{"compound": "A15 Ta3Pt", "method": "r2SCAN", "total magnetic moment [μB per formula unit]": 0.00}